Calculated properties

ferroelectric lithium tantalate
functional: MS2
length of lattice vector a: 5.124 angstrom
c-axis lattice parameter: 13.776 angstrom
measured: a = 5.155, c = 13.784 Å (undoped, melt Li/Ta 0.951, powder X-ray diffraction)

barium copper oxide Ba2CuO3 (#71), Al_Cu, 1 out of 5
functional: r2SCAN
length of lattice vector a: 3.754 angstrom
unit cell dimension b: 4.268 angstrom
c-axis lattice parameter: 12.94 angstrom
avg. dopant–NN distance (4 neighbors): 1.831 angstrom
relative variation of the volume per atom: 1.533 %

intermetallic PtCuAl (#74), under 2.5 GPa pressure
functional: r2SCAN
length of lattice vector a: 4.691 angstrom
unit cell dimension b: 5.169 angstrom
c-axis lattice parameter: 6.539 angstrom
crystal density: 11.96 g cm⁻³
average distance from each atom to its closest neighbor: 2.482 angstrom
minimum first-shell coordination distance d_min of Pt: 2.709 angstrom

intermetallic VPdAg (#15)
functional: PBEsol
length of lattice vector a: 4.759 angstrom
unit cell dimension b: 8.209 angstrom
c-axis lattice parameter: 4.744 angstrom
crystal density: 10.12 g cm⁻³
average distance from each atom to its closest neighbor: 2.683 angstrom
average distance from Ag to its 12 nearest neighbors: 2.743 angstrom

Cu2ZnSiSe2Te2 (Fmm2), +2% uniaxial strain along [001]
functional: r2SCAN
length of lattice vector a: 8.031 angstrom
unit cell dimension b: 8.161 angstrom
c-axis lattice parameter: 11.69 angstrom
crystal density: 5.496 g cm⁻³
average distance from each atom to its closest neighbor: 2.435 angstrom
minimum first-shell coordination distance d_min of Cu: 2.419 angstrom

β-divanadium nitride (#162)
functional: r2SCAN
length of lattice vector a: 4.875 angstrom
c-axis lattice parameter: 4.517 angstrom
crystal density: 6.209 g cm⁻³
average distance from each atom to its closest neighbor: 1.982 angstrom
measured: a = 4.91, c = 4.55 Å (β, hexagonal, beta phase, range VN0.37 to VN0.493), density 5.99 g/cm³ (specific gravity)

thorium silicide Th3Si2 (#127)
functional: B3LYP
length of lattice vector a: 7.971 angstrom
c-axis lattice parameter: 4.224 angstrom
measured: a = 7.841, c = 4.166 Å (tetragonal)

gallium (#166), -0.75% isotropic strain within the (0001) plane
functional: r2SCAN
length of lattice vector a: 6.944 angstrom
c-axis lattice parameter: 18.43 angstrom
crystal density: 5.415 g cm⁻³
average distance from each atom to its closest neighbor: 2.511 angstrom
minimum first-shell coordination distance d_min of Ga: 2.406 angstrom
d_max from Ga to its first coordination shell: 2.665 angstrom
measured: unstrained Ga (face-centred orthorhombic, Cmce): density 5.91 g/cm³ (293 K)